## LuGaO (No. 15)
r²SCAN results
total magnetic moment per atom: 0.00 μB/atom

## Ni2Mn3Nb(PO4)6 (No. 1)
r²SCAN+U results
total magnetic moment per atom: 0.11 μB/atom